DFT results

Ga2 N1 Ti3 (P4$_1$32, No. 213), S$_{i}$ / r2SCAN meta-GGA (remark: with one N atom pushed out of its site, with the framework broken) / binding energy of one added S atom: -1.17 eV